Calculated properties

r²SCAN+rVV10 predicts that Bi3Cu3Ni2 (P3) (remark: the magnetic order is undecided) has a total magnetic moment of 1.37 μB/formula unit.

r²SCAN gives Ru2Ni2La2PbSrO12 (P-1) (remark: the magnetic order is undecided) a total magnetic moment of 0.00 μB/formula unit.

GGA-PBE gives TaCs3Te4 (I-43m) a total magnetic moment of 0.00 μB/formula unit.

HSE predicts that Heusler SnPd2Dy (remark: other calculations of this phase find no net moment) has a total magnetic moment of 5.16 μB/formula unit.

GGA-PBEsol gives MoZr18Sc17 (P312) a total magnetic moment of 0.00 μB/formula unit.

r²SCAN predicts that CeNa2O3 (C2/c) has a total magnetic moment of 0.00 μB/formula unit.

r²SCAN gives Sr4Ca3Pd17 (P-43m) a total magnetic moment of 0.00 μB/formula unit.

r²SCAN gives Ru2LaSi2N (I4/mmm) a total magnetic moment of 0.00 μB/formula unit.

GGA-PBEsol gives Fe2BaH6 (P6/mmm) (remark: other calculations of this phase find no net moment) a total magnetic moment of 4.75 μB/formula unit.

r²SCAN predicts that Ta5N6 (P6_3/mcm) has a total magnetic moment of 0.00 μB/formula unit.

r²SCAN gives GaCo4La4 (C2/m) a total magnetic moment of 0.00 μB/formula unit.

r²SCAN predicts that TaSc2CO2 (P6_3/mmc) has a total magnetic moment of 0.00 μB/formula unit.

PBE+U gives KMn3NbO9 (Pmn21) (remark: another spin order may be lower) a total magnetic moment of 9.00 μB/formula unit.

r²SCAN gives HoP5 (P2_1/m) (remark: 4f moments left out) a total magnetic moment of 0.00 μB/formula unit.

r²SCAN gives TiMgLi2O4 (I-4m2) a total magnetic moment of 0.00 μB/formula unit.

r²SCAN+rVV10 gives MnCoS2 (Pna2_1) a total magnetic moment of 2.0 μB/formula unit.